{"compound": "AsTeI", "space_group": "P3m1", "system": "start: r²SCAN", "method": "GW (G0W0 from r²SCAN)", "calculated band gap [eV]": 1.4}
{"compound": "α-anhydrous cadmium sulfate", "space_group": "Pmn2_1, no. 31", "method": "HSE06", "calculated band gap [eV]": 5.3}
{"compound": "LuAlSi", "space_group": "Cmcm, no. 63", "method": "r2SCAN", "calculated band gap [eV]": 0.0}
{"compound": "KZn4P3", "space_group": "R-3m", "method": "HSE06", "calculated band gap [eV]": 1.2}
{"compound": "TiRu3", "space_group": "I4/mmm, no. 139", "system": "on the lattice of TiAl3", "method": "PBEsol", "calculated band gap [eV]": 0.0}
{"compound": "KHg(CO3)F", "space_group": "P-6, no. 174", "method": "DD-r²SCANH with spin-orbit coupling", "calculated band gap [eV]": 5.0}
{"compound": "zincblende boron monoarsenide", "system": "+2% biaxial strain in the (001) plane", "method": "HSE06+D3(BJ)", "calculated band gap [eV]": 1.4, "observed": "unstrained BAs (F-43m): band gap 1.8 eV (approximate value)"}
{"compound": "MnSn2Te2I2", "space_group": "R-3m", "method": "r²SCAN+rVV10", "calculated band gap [eV]": 0.7}
{"compound": "InGaSe2", "space_group": "Cm", "method": "PBE+D3", "calculated band gap [eV]": 0.5}
{"compound": "C11b niobium disilicide (001) surface", "system": "12.3 Å film", "method": "PBEsol", "calculated band gap [eV]": 0.0, "observed": "bulk NbSi2 (P6222): band gap 0 eV (a metal, no gap)"}
{"compound": "KLuZnS3", "space_group": "Cmcm", "method": "HSE06+D3", "calculated band gap [eV]": 3.6}
{"compound": "Al3PSb2", "space_group": "I-4m2, no. 119", "method": "PBEsol", "calculated band gap [eV]": 0.8}